Simulation summary

Crystal; Space group; Functional; Remark; Result
MgIn2SiN4; P21; r2SCAN meta-GGA; -; total magnetic moment 0.00 μB/formula unit
ZnBe5As2Se3; I-4m2; r2SCAN+rVV10; -; total spin moment per formula unit 0.00 μB
Zn8Cu16Si7PoTe32; P-42m; HSEsol; -; total magnetic moment 0.00 μB per formula unit
AgNi; P-6m2; DFT-LDA; doubtful; magnetic moment 0.12 μB per formula unit
PbCa2; Pnma; DFT (PBE); -; net moment 0.00 μB per formula unit
RuGd3O7; Cmcm; r2SCAN+rVV10; the magnetic order is undecided; net magnetic moment 4.00 μB per formula unit
double perovskite IrFeSr2O6; C2/m; r2SCAN meta-GGA; -; magnetic moment per formula unit 7.0 μB
ZnMgLiF6; P42nm; r2SCAN meta-GGA; -; magnetic moment 1.00 μB/formula unit
LaAgO2; R-3m; DFT (PBE); -; total spin moment 0.00 μB per formula unit
Mn2Mg2S3Se; R3m; HSE06 hybrid DFT; not the ground state; magnetic moment 10.0 μB per formula unit
VFeCuO5; C2/c; r2SCAN+U; -; magnetic moment per formula unit 0.00 μB
Rh3CoO6; I41/amd; r2SCAN+U; the magnetic order is undecided; net magnetic moment per formula unit 0.00 μB
SnCo4Zr2Ge; R-3m; r2SCAN meta-GGA; -; magnetic moment 4.0 μB/formula unit
Mn3Ni2O8; C2/m; DFT (PBEsol); -; total magnetic moment 5.00 μB/formula unit
Hf3Pt; Pm-3n; r2SCAN meta-GGA; -; net magnetic moment per formula unit 0.00 μB
Ac3AuSiSe7; P63; r2SCAN+rVV10; -; total magnetic moment per formula unit 0.00 μB
InHgSbTe; R3m; r2SCAN+rVV10; -; magnetic moment 0.00 μB/formula unit
NiMg3O4; Pm-3m; SCAN+rVV10; -; net magnetic moment 0.00 μB per formula unit
FeAg2GeS4; I-42m; r2SCAN meta-GGA; -; net moment 0.00 μB per formula unit
RhNaCsH5; Ama2; r2SCAN meta-GGA; -; total magnetic moment 0.00 μB per formula unit
Sn2Au2Np; I4/mmm; DFT (PBEsol); not the ground state; magnetic moment 4.26 μB/formula unit
Pd3Ca; Pm-3m; r2SCAN meta-GGA; -; total magnetic moment per formula unit 0.00 μB
VAl2O4; P4122; r2SCAN+U; -; total spin moment 0.00 μB per formula unit
Pt2Co3Fe3; Pmm2; WC; another spin order may be lower; magnetic moment 13.4 μB per formula unit